formula, symmetry, theory, remark, result
rutile-type CaBr2, -, hybrid DFT (HSE06), -, high-frequency dielectric constant 2.95; refractive index (RI) 1.72; refractive index anisotropy (Δn) 0.021; normal-incidence reflectance below the band gap 0.070; electronic polarizability 9.30 Å³ per formula unit
orthorhombic MoCoB, Pnma, r²SCAN+SOC, "The undoped crystal's own electrons and holes change the coefficient by 10 μV/K or more up to 10²¹ per cm³ at 300 K, up to 10²¹ at 600 K and up to 10²¹ at 900 K, and the second set's often at heavier doping and lower temperature too. Those values hang on the overlap, and on giving electrons and holes the same relaxation time. r2SCAN can close a real gap. HSE06 gives these bands no gap", intrinsic Seebeck coefficient along the c axis at 300 K 26 μV/K; intrinsic Seebeck coefficient along the c axis at 600 K 30 μV/K; intrinsic Seebeck coefficient along the c axis at 900 K 26 μV/K